Computed values

- NiCo, (001) slab, ~8 Å thick ({10-11} of the parent hexagonal lattice), outermost Co replaced by Ir: PBEsol+DMFT electronic specific heat coefficient 27.04 mJ/(mol K²)
- trigonal Ga3NiCo2 [P-3m1, No. 164]: PBEsol+DMFT electronic specific heat coefficient 16.470 mJ/(mol K²)
- cubic AlIrMoW [F-43m, No. 216]: PBEsol+DMFT electronic specific heat coefficient 2.492 mJ/(mol K²)
- tetragonal Ni8Hf (110) [I4/mmm, No. 139], t_film = 10.7 Å: PBEsol+DMFT electronic specific heat coefficient 93.78 mJ/(mol K²)
- rhombohedral WTiCSi [R3m, No. 160], +2.4% equibiaxial strain in (0001): PBEsol+DMFT electronic specific heat coefficient 6.260 mJ/(mol K²)
- cubic Cu6LuN8 [Fm-3m, No. 225], fixed LuCu6O8 cell: PBEsol+DMFT electronic specific heat coefficient 37.23 mJ/(mol K²)
- tetragonal Fe9Se4S4 [I4/mmm, No. 139]: PBEsol+DMFT electronic specific heat coefficient 236.5 mJ/(mol K²)
- tetragonal IrRuBaAs2 [I-4m2, No. 119]: PBEsol+DMFT electronic specific heat coefficient 5.850 mJ/(mol K²)
- L10 PtNi [P4/mmm, No. 123]: PBEsol+DMFT electronic specific heat coefficient 14.648 mJ/(mol K²) [experiment: Pt0.5Ni0.5 (alloy, disordered fcc, Fm-3m): Sommerfeld coefficient 12.81 mJ/(mol K²) (polycrystal, disordered, low-temperature specific heat)]
- C14 TiCr2 [P63/mmc], -3% biaxial strain in the (0001) plane, other dimensions held: PBEsol+DMFT electronic specific heat coefficient 5.160 mJ/(mol K²)
- tetragonal CuCo4Sc5 [P4/mmm, No. 123]: PBEsol+DMFT electronic specific heat coefficient 13.19 mJ/(mol K²)
- hexagonal InFe6Si [P-6m2, No. 187]: PBEsol+DMFT electronic specific heat coefficient 197.84 mJ/(mol K²)